Calculated properties

Task: estimate the r2SCAN result for Ca$_{5}$Pu$_{3}$N$_{8}$ (R$\bar{3}$m).
Answer: energy above hull 2 meV/atom, cohesive energy 5.01 eV/atom, states at Fermi level 0.15 per eV per atom, unenhanced Sommerfeld coefficient 5.4 mJ/(mol K²), density 7.33 g/cm³ and formation energy with spin-orbit coupling -1.406 eV/atom

Q: What does r2SCAN give for YAgHgCd (F$\bar{4}$3m)?
A: The energy above hull is 0.0 meV/atom, the cohesive energy is 2.52 eV/atom, the states at Fermi level is 0.38 per eV per atom, the unenhanced Sommerfeld coefficient is 3.56 mJ/(mol K²), the density is 9.76 g/cm³ and the formation energy with spin-orbit coupling is -0.415 eV/atom.

Task: estimate the r2SCAN result for Ni$_{2}$Ir (P$\bar{3}$m1).
Answer: energy above hull 65 meV/atom, cohesive energy 5.43 eV/atom, states at Fermi level 1.07 per eV per atom, unenhanced Sommerfeld coefficient 7.59 mJ/(mol K²), density 14.07 g/cm³ and formation energy with spin-orbit coupling 0.043 eV/atom

Task: estimate the r2SCAN result for NaCu$_{2}$Te$_{2}$ (P$\bar{3}$m1).
Answer: energy above hull 10 meV/atom, cohesive energy 3.09 eV/atom, states at Fermi level 0.57 per eV per atom, unenhanced Sommerfeld coefficient 6.75 mJ/(mol K²), density 5.72 g/cm³ and formation energy with spin-orbit coupling -0.402 eV/atom

Q: What does r2SCAN give for Tm2AlSi2 (Immm)?
A: The energy above hull is 0.0 meV/atom, the states at Fermi level is 0.46 per eV per atom, the unenhanced Sommerfeld coefficient is 5.40 mJ/(mol K²) and the density is 7.20 g/cm³.

Task: estimate the PBEsol+DMFT result for Zr$_{3}$NbCN$_{3}$ (P4/mmm).
Answer: electronic heat capacity coefficient γ 7.264 mJ/(mol K²)

Task: estimate the r2SCAN result for Mn$_{2}$NiCuN (P4/mmm).
Answer: energy above hull 68 meV/atom, cohesive energy 4.25 eV/atom, states at Fermi level 0.35 per eV per atom, unenhanced Sommerfeld coefficient 4.10 mJ/(mol K²) and density 7.16 g/cm³

Q: What does r2SCAN give for Fe$_{5}$B$_{6}$ (Cmmm)?
A: The energy above hull is 54 meV/atom, the cohesive energy is 5.68 eV/atom, the states at Fermi level is 0.47 per eV per atom, the unenhanced Sommerfeld coefficient is 12.2 mJ/(mol K²) and the density is 6.60 g/cm³.

Q: What does PBEsol+DMFT give for ZrCo$_{2}$Al (P4/mmm) (P4/mmm order with 33% unlike pairs)?
A: The electronic heat capacity coefficient γ is 9.216 mJ/(mol K²).

Task: estimate the PET-MAD, harmonic, on a structure that the potential relaxed and DFT didn't result for SnGeO$_{4}$ (Pbcn).
Answer: ratio of the lowest phonon gap's upper edge to its lower (1 if there is no gap) by a learned potential 1.02, zero-point energy by a learned potential 77.9 meV per atom and vibrational entropy at 298 K by a learned potential 91.8 J/(mol K)

Task: estimate the r2SCAN result for Mg$_{5}$Zn$_{4}$Sn (P4/mmm).
Answer: energy above hull 116 meV/atom, cohesive energy 1.83 eV/atom, states at Fermi level 0.38 per eV per atom, unenhanced Sommerfeld coefficient 8.8 mJ/(mol K²), density 4.47 g/cm³ and formation energy with spin-orbit coupling -0.061 eV/atom

Task: estimate the r2SCAN+U, quasi-harmonic to first order, at constant pressure, with the electrons' part, if any result for CaMn$_{4}$O$_{5}$ (P$\bar{1}$).
Answer: heat capacity at constant pressure at 300 K by r2SCAN+U 219 J/(mol K)

Task: estimate the r2SCAN result for Zr4SnS8 (R-3m).
Answer: energy above hull 65 meV/atom, cohesive energy 5.41 eV/atom, states at Fermi level 0.40 per eV per atom, unenhanced Sommerfeld coefficient 12.2 mJ/(mol K²), density 3.91 g/cm³ and formation energy with spin-orbit coupling -1.588 eV/atom

Task: estimate the r2SCAN+U result for CrSbO$_{5}$ (C2/c).
Answer: isochoric heat capacity (50 K) 18.2 J/(mol K), isochoric heat capacity (100 K) 50.4 J/(mol K), isochoric heat capacity (200 K) 98.0 J/(mol K), isochoric heat capacity (298 K) 125.3 J/(mol K), isochoric heat capacity (600 K) 157.5 J/(mol K) and isochoric heat capacity (1000 K) 168.0 J/(mol K)

Task: estimate the PBEsol+DMFT result for H-phase Ti$_{2}$AlN.
Answer: electronic heat capacity coefficient γ 5.220 mJ/(mol K²)
Experimentally, it has a Sommerfeld coefficient of 5.92 mJ/(mol K²) (MAX phase, low-temperature heat capacity).

Q: What does r2SCAN give for ZnSeF (C2)?
A: The vibrational entropy (50 K) is 16.5 J/(mol K), the vibrational entropy (100 K) is 39.9 J/(mol K), the vibrational entropy (200 K) is 76.8 J/(mol K), the vibrational entropy (298 K) is 102.9 J/(mol K), the vibrational entropy (600 K) is 152.4 J/(mol K) and the vibrational entropy (1000 K) is 189.9 J/(mol K).

Q: What does r2SCAN give for Rb$_{3}$Sr$_{2}$CeO$_{6}$ (C2/m)?
A: The energy above hull is 57 meV/atom, the cohesive energy is 4.65 eV/atom, the states at Fermi level is 0.89 per eV per atom, the unenhanced Sommerfeld coefficient is 25.1 mJ/(mol K²) and the density is 4.87 g/cm³.

Q: What does PBEsol+DMFT give for VMoS$_{4}$ (C2/m)?
A: The electronic heat capacity coefficient γ is 8.406 mJ/(mol K²).

Q: What does r2SCAN give for BaPdP (P213)?
A: The energy above hull is 0.0 meV/atom, the cohesive energy is 4.28 eV/atom, the states at Fermi level is 0.31 per eV per atom, the unenhanced Sommerfeld coefficient is 2.16 mJ/(mol K²) and the density is 6.35 g/cm³.

Task: estimate the r2SCAN result for monoclinic wolframite-type CuWO$_{4}$ (P2/c).
Answer: vibrational entropy (50 K) 7.2 J/(mol K), vibrational entropy (100 K) 28.2 J/(mol K), vibrational entropy (200 K) 74.4 J/(mol K), vibrational entropy (298 K) 114.0 J/(mol K), vibrational entropy (600 K) 201.6 J/(mol K) and vibrational entropy (1000 K) 274.2 J/(mol K)
When CuWO4 (P-1) is measured, the standard entropy is 129 J/(mol K) (298 K).

Q: What does r2SCAN+rVV10 give for amorphous Ge–Sb–Te–Se (10 at.% Ge, 21 at.% Sb, 59 at.% Te and 10 at.% Se) (remark: a learned potential made the glass)?
A: The vibrational entropy at 300 K is 5.88 k_B per atom and the zero-point energy is 18.6 meV/atom.

Q: What does PBEsol+DMFT give for Co$_{4}$Sb$_{4}$TeS$_{3}$ (P1)?
A: The electronic heat capacity coefficient γ is 5.95 mJ/(mol K²).

Task: estimate the r2SCAN result for LaPd$_{3}$Ge$_{2}$ (P6$_{3}$/mmc).
Answer: energy above hull 60 meV/atom, cohesive energy 4.77 eV/atom, states at Fermi level 0.43 per eV per atom, unenhanced Sommerfeld coefficient 6.12 mJ/(mol K²) and density 8.91 g/cm³

Q: What does PBEsol+DMFT give for CoPdNi3 (Imm2) (+2.4% uniaxial strain along [001], other dimensions held)?
A: The electronic heat capacity coefficient γ is 142.80 mJ/(mol K²).